Q: What does HSE06 give for CsLuO2 (space group Ima2)?
A: The calculated band gap is 4.59 eV.